- Pb2Sn3HgTe6 (C2/m, No. 12): DFT-r2SCAN volume 32.5 Å³ per atom
- BaAu4Ga4 (P4_2/nmc, No. 137): DFT-r2SCAN reflectance at a wavelength of 450 nm 63 %, reflectance at a wavelength of 550 nm 65 %, reflectance at a wavelength of 633 nm 65 %, reflectance at a wavelength of 650 nm 65 %
- BaNiC2 (Amm2, No. 38), mobile electrons: r2SCAN + SOC (remark: The undoped crystal's own electrons and holes change the coefficient by 10 μV/K or more up to 10¹⁸ per cm³ at 300 K, up to 10¹⁹ at 600 K and up to 10²⁰ at 900 K, and the second set's often at heavier doping and lower temperature too. Those values hang on the gap, and on giving electrons and holes the same relaxation time. r2SCAN usually makes a gap too narrow. HSE06 gives these bands a gap of 0.77 eV) Seebeck coefficient at 900 K and a carrier concentration of 1e+18 cm⁻³ -82 uV/K, Seebeck coefficient at 900 K and a carrier concentration of 1e+19 cm⁻³ -106 uV/K, Seebeck coefficient at 900 K and a carrier concentration of 1e+20 cm⁻³ -253 uV/K, Seebeck coefficient at 900 K and a carrier concentration of 1e+21 cm⁻³ -195 uV/K
- ordered ZnTe0.25S0.75 (P-43m, No. 215): r2SCAN+rVV10 calculated density 4.71 g/cc, ΔE vs. competing phases 55 meV atom⁻¹, atomization energy per atom 3.10 eV per atom
- Sr3La2Ge4 (P2_1/c, No. 14): DFT-r2SCAN Ge–Ge nearest-neighbor distance 2.57 Å, La–Ge nearest-neighbor distance 3.05 Å, Sr–Ge nearest-neighbor distance 3.25 Å
- NiPdZnIn (F-43m, No. 216): DFT-r2SCAN imaginary part of the interband dielectric function at 3 eV 8.2, imaginary part of the interband dielectric function at 5 eV 11
- FeNi2 (Cmcm, No. 63), (001) slab, film thickness 5.2 Å: PBEsol+DMFT long-time d-shell moment in the paramagnet (maximum over sites) 2.772 μB, maximum short-time (τ = 0) d-shell moment 2.900 μB
- low quartz (silicon dioxide), Mg–P defect pair (Mg_Si–P_Si): DFT-HSE06 (remark: the host may rearrange around Mg_Si–P_Si(+2)) total magnetic moment in charge state +2 1 μB
- ordered Ba0.5Ca0.5Ga2O4 (Imm2, No. 44), Ga monovacancy, at the chemical potential limit most favorable to the defect: r2SCAN with HSE06 band edges formation energy (E_F = E_g/2) 5.02 eV
- amorphous Te-Ge-In-As (29 at.% Ge, 19 at.% In and 10 at.% As, balance Te): r2SCAN with HSE06's shift (remark: a learned potential made the glass; this method failed a lab check: Tauc gap, between like materials) calculated Tauc band gap 0.384 eV
- InP/In0.25Al0.375Ga0.375As heterostructure on InP(001): HSE06 + SOC ΔE_c (In0.25Al0.375Ga0.375As relative to InP) 0.153 eV, ΔE_v (InP relative to In0.25Al0.375Ga0.375As) -0.352 eV, calculated energy gap of InP 1.384 eV, calculated energy gap of In0.25Al0.375Ga0.375As 1.185 eV
- Mn2Fe3Ge3 (Cmcm, No. 63): DFT-r2SCAN (remark: the magnetic order is undecided) maximum on-site magnetic moment 3.47 μB, volume magnetization μ_0M 1.46 T, absolute value of the spin polarization at E_F 34 %, energy gain of the FM state over the most stable alternative spin configuration 2 meV per magnetic atom